Calculated properties

Within r2SCAN meta-GGA, tetragonal LaMgPdSi2 [I-4m2, tetragonal] is found to have a volume of the conventional unit cell (10 atoms) of 193.3 Å³.
Within revPBE, TaSbO5 [Cmcm] is found to have a volume of the conventional unit cell (28 atoms) of 400.5 Å³.
tetragonal Ag16Be8SnSi7Te32 [I-4, tetragonal] was studied in HSEsol, where its volume of the conventional unit cell equals 3501 Å³ and its number of formula units Z equals 2.
Within GGA-PBE, tetragonal Pb2BiTaO6 [P4/mmm, tetragonal] is found to have a volume of the conventional unit cell of 156.6 Å³ and a number of atoms in the cell of 10.
tetragonal BaAuZn2Ga [I4mm, tetragonal] was studied in PBEsol+D3(BJ), where its volume of the conventional unit cell equals 207.6 Å³ and its number of formula units Z equals 2.
orthorhombic CO2 [Pbcn, orthorhombic] was studied in DFT-LDA, where its volume of the conventional unit cell (Z = 4) equals 151.3 Å³ and its volume per atom equals 12.60 Å³.
Within GGA-PBEsol, cubic Pb [Fm-3m, cubic] is found to have a volume of the conventional unit cell (4 atoms) of 119.5 Å³ and a volume per atom of 29.89 Å³.
Within GGA-PBEsol, monoclinic Ta2Nb2Ru [C2/m, monoclinic] is found to have a volume of the conventional unit cell of 165.6 Å³ and a number of formula units Z of 2.
Within r2SCAN meta-GGA, SrZnSi [P63/mmc] is found to have a volume of the conventional unit cell (Z = 2) of 143.0 Å³ and a volume per atom of 23.83 Å³.
Within r2SCAN meta-GGA, monoclinic Fe5Ni2 [C2/m, monoclinic] is found to have a volume of the conventional unit cell (Z = 2) of 161.7 Å³.
Within r2SCAN meta-GGA, rhombohedral MgGa10O16 [R3m, rhombohedral] is found to have a volume of the conventional unit cell (hexagonal axes, 81 atoms) of 841.6 Å³.
Within HISS, orthorhombic LaAuS2 [Pmma, orthorhombic] is found to have a volume of the conventional unit cell of 203.2 Å³, a number of atoms in the cell of 8 and a volume per atom of 25.40 Å³.
Hf2Si3C3Sn2 [R3m] was studied in DFT-LDA, where its volume of the conventional unit cell (hexagonal axes, 30 atoms) equals 471.4 Å³.
Within r2SCAN meta-GGA, monoclinic Ca4Sn2TeSe5 [C2/m, monoclinic] is found to have a volume of the conventional unit cell of 669.0 Å³ and a number of formula units Z of 2.
Within r2SCAN meta-GGA, InVWO7 [R3] is found to have a volume of the conventional unit cell (hexagonal axes, Z = 3) of 574.5 Å³.
trigonal LiSrAlF6 [P-31c, trigonal] was studied in SevenNet-0 (machine-learned potential), where its volume of the conventional unit cell (Z = 2) equals 238.9 Å³.
Within SevenNet-l3i5 (machine-learned potential), Cd3Zn3Se5Te [P3m1] is found to have a volume of the conventional unit cell (12 atoms) of 333.7 Å³.
cubic Ru [Fm-3m, cubic] was studied in GGA-PBE, where its volume of the conventional unit cell equals 55.28 Å³ and its number of atoms in the cell equals 4.
tetragonal RbTaCO [P4/nmm, tetragonal] was studied in r2SCAN meta-GGA, where its volume of the conventional unit cell equals 140.7 Å³ and its number of atoms in the cell equals 8.
tetragonal CoMnRuO6 [P4_2nm, tetragonal] was studied in r²SCAN+U, where its volume of the conventional unit cell (Z = 2) equals 170.3 Å³.
Within TM, trigonal Pt2CuAl6 [P-3m1, trigonal] is found to have a volume of the conventional unit cell of 148.7 Å³ and a number of atoms in the cell of 9.
tetragonal LaRh2GaGe [I4mm, tetragonal] was studied in HSE06 hybrid DFT, where its volume of the conventional unit cell equals 186.6 Å³ and its number of atoms in the cell equals 10.
bixbyite Y2O3 was studied in r²SCAN, at 300 K with vibrations, where its volume of the conventional unit cell equals 1206 Å³ and its number of formula units Z equals 16.
Within r²SCAN+rVV10, triclinic KSi4(SeH)3Se7 [P-1, triclinic] is found to have a volume of the conventional unit cell (36 atoms) of 910.8 Å³.
orthorhombic ZrIn2 [Fddd, orthorhombic] was studied in GGA-PBEsol, where its volume of the conventional unit cell equals 537.0 Å³ and its number of atoms in the cell equals 24.
Within PBE0-1/3, orthorhombic Cd5S2Te3 [Imm2, orthorhombic] is found to have a volume of the conventional unit cell (20 atoms) of 613.9 Å³.
Within rVV10, monoclinic C16H6Cl2N4 [P2_1/c, monoclinic] is found to have a volume of the conventional unit cell (Z = 2) of 622.3 Å³ and a volume per atom of 11.11 Å³.
tetragonal Ga6AlSb7 [I-4m2, tetragonal] was studied in PET-OMat-S (machine-learned potential), where its volume of the conventional unit cell equals 841.3 Å³ and its number of formula units Z equals 2.
Within r²SCANh, tetragonal NaAlP2 [I-4m2, tetragonal] is found to have a volume of the conventional unit cell of 153.9 Å³, a number of formula units Z of 2 and a volume per atom of 19.24 Å³.
Within GGA-PBEsol, MgTiIrGa [F-43m] is found to have a volume of the conventional unit cell of 235.8 Å³ and a number of atoms in the cell of 16.
GaMo4S8 [F-43m] was studied in DFT-LDA, where its volume of the conventional unit cell (Z = 4) equals 882.4 Å³.
Within GGA-PBE, B2 SbIn is found to have a volume of the conventional unit cell of 54.95 Å³ and a number of atoms in the cell of 2.